DFT results

Ba2Nb3O9 (#123) by r2SCAN → unit cell volume 197.7 Å³, number of formula units Z 1, volume per atom 14.12 Å³
Y8CoAu2 (C2/m) by PET-OMat-S (machine-learned potential) → unit cell volume 582.4 Å³, number of formula units Z 2